Simulation summary

formula  space group  method  remark  net magnetic moment [μB/formula unit]
Mg2WMoN4  Pm  r2SCAN meta-GGA  -  0.00
Li2RaBaH6  Fm-3m  r2SCAN meta-GGA  -  0.00
Ga(SeO₄)F  C2/c  HSE06 hybrid DFT  -  0.00
orthorhombic BaSi2  Pnma  LAK  -  0.00
Co₇Ru  Im3̄m  DFT (PBE)  another spin order may be lower  13.64
GdRu₃C  Pm3̄m  r2SCAN meta-GGA  -  7.0
TaNb₂Te₄S₂  P3m1  r²SCAN+rVV10  -  0.64
SrInMnO4  I4mm  DFT (PBEsol)  not the ground state  3.31
TaVPd₁₀  C2/m  BEEF-vdW  another spin order may be lower  1.53
HfSi (hafnium monosilicide)  Fm3̄m  DFT (PBE)  -  0.00
PrLi2In  Fm-3m  PBEsol+SOC  another spin order may be lower  2.15
TiAl₇B₄  P3̄m1  r2SCAN meta-GGA  -  0.00
K₂Hf₃Pd₉As₃P₄  P2₁/m  r²SCAN+rVV10  -  0.00
KC₄ON₃H₂  P2₁/c  r²SCAN+rVV10  -  0.00
Pt₆Mn₅Cu  C2/m  DFT (PBEsol)  not the ground state  20.30
Chevrel-phase PbMo₆Se₆S₂  -  r2SCAN meta-GGA  -  0.00